r²SCAN predicts that orthorhombic Au4ZnGa (space group Cmc21, orthorhombic) has an EFG tensor eigenvalue Vzz for Zn of -2.35 ×10²¹ V/m², an electric field gradient asymmetry η at the zinc nucleus of 0.62, an absolute value of eQV_zz/h at the zinc nucleus of 6.93 MHz, a highest zero-field quadrupole resonance frequency of the Zn nuclei of 1.95 MHz, an EFG tensor eigenvalue Vzz for Ga of 7.18 ×10²¹ V/m² and an electric field gradient asymmetry η at the gallium nucleus of 0.93.

PBE0 predicts that monoclinic Rb2SrCaAsP (space group Pm, monoclinic) (under uniaxial strain of +1.5% in the [100] direction) has a computed VBM–CBM gap of 2.46 eV.

r²SCAN+U+rVV10 gives monoclinic Cu2HgBr6 (space group C2/c, monoclinic) an EFG tensor eigenvalue Vzz for Cu of -12.6 ×10²¹ V/m², an electric field gradient asymmetry η at the copper nucleus of 0.04, an absolute value of eQV_zz/h at the copper nucleus of 67.1 MHz and a highest zero-field quadrupole resonance frequency of the Cu nuclei of 33.6 MHz.

r²SCAN+rVV10 gives non-crystalline Se39Te39Ge22 (remark: a learned potential made the glass; its conductivities tend to be high) a Cahill-Pohl minimum thermal conductivity at room temperature of 0.23 W/m·K, a Cahill minimum lattice thermal conductivity κ_min at high temperature of 0.24 W/m·K, a longitudinal sound velocity vl of 2.12 km s⁻¹ and a shear-wave velocity VS of 1.14 km s⁻¹.

AM05 gives Ir2PtNi (space group I-4m2) a D(E) averaged from about 0.2 eV below to about 0.2 eV above EF of 1.150 states/eV per atom and a mean Fermi speed of 3.439 10⁵ m/s.

r²SCAN with HSE06 band edges predicts that N on Se's site in Cu2CdGeSe2S2 (space group C2) (in the growth that favours it most) has a formation energy (EF = Eg/2) of 2.75 eV.

r²SCAN+rVV10 gives amorphous Zn75Sn16Ge9 oxide (remark: a learned potential made the glass) a gravimetric density of 5.703 g/cm^3, a Young's modulus of elasticity of 101.631 GPa, an average cation CN of 4.511, an avg. bond length of 1.985 Å and an energy of formation ΔEf of -1.639 eV per atom.

r²SCAN predicts that tetragonal Ca5Sn3H (space group I4/mcm, tetragonal) has a Ca 3d contribution to N(EF) in states per eV per Ca atom of 0.44, a Sn 5s contribution to N(EF) in states per eV per Sn atom of 0.003, a Sn 5p contribution to N(EF) in states per eV per Sn atom of 1.13 and a H 1s contribution to N(EF) in states per eV per H atom of 0.003.